HISS gives the (100) surface of CsCaBr3 (Cmcm) (8.6 Å film) a calculated electronic band gap of 4.9 eV.